the sodium copper cadmium fluoride NaCuCd$_2$F$_8$ [Cmmm] was studied in r²SCAN, where its conduction-band effective mass equals 8.30 m_0. the lithium silver sulfide LiAgS [Cmme] was studied in r²SCAN, where its conduction-band effective mass equals 0.47 m_0. Within r2SCAN+rVV10, C12H12BiCl3N2 [P-1] is found to have a conduction-band effective mass of 2.00 m_0. Li$_2$YO$_6$I [R$\bar{3}$] was studied in PBEsol, where its conduction-band effective mass equals 1.02 m_0. SrTi2O5 [Pnma] was studied in HSE06 with spin-orbit coupling where it matters, over all directions, where its conduction-band effective mass equals 2.00 m_0. RbPuGe$_2$Cl$_8$ [P$\bar{1}$] was studied in r2SCAN+rVV10, where its conduction-band effective mass equals 27.00 m_0. Within AM05, La$_2$SiO$_5$ [C2/c] (ε$_{biax}$ = -1.5% in the (001) plane) is found to have a conduction-band effective mass of 0.84 m_0. Within PBEsol, Ag$_2$Rb$_5$KBr$_4$ [C2/m] ([100] axis strained uniaxially by -1.5%) is found to have a conduction-band effective mass of 0.67 m_0. Within PBEsol, the barium gold phosphide Ba$_2$AuP [R3m] is found to have a conduction-band effective mass of 0.39 m_0. Within r2SCAN+D4, the indium gallium aluminum phosphide In$_3$GaAlP$_5$ [R3m] is found to have a conduction-band effective mass of 0.14 m_0. Within r²SCAN, ordered Cd$_{0.8}$Zn$_{0.2}$O [I4] is found to have a conduction-band effective mass of 0.16 m_0. the lead zinc sulfide Pb$_3$ZnS$_4$ [P4/mmm] was studied in r²SCAN (remark: doubtful), where its conduction-band effective mass equals 0.29 m_0. the lithium beryllium phosphide LiBeP [P4/nmm] was studied in r²SCAN, where its conduction-band effective mass equals 0.34 m_0. defect chalcopyrite HgGa$_2$Se$_4$ [I$\bar{4}$] (uniaxially strained by +1% along [001]) was studied in LDA, where its conduction-band effective mass equals 0.10 m_0. Within r2SCAN+rVV10, the rubidium platinum oxide Rb$_4$PtO$_2$ [R$\bar{3}$m] is found to have a conduction-band effective mass of 1.40 m_0. C$_{16}$H$_{10}$ZnN$_4$O$_2$ [P$\bar{1}$] was studied in LDA (remark: doubtful), where its conduction-band effective mass equals 4.52 m_0.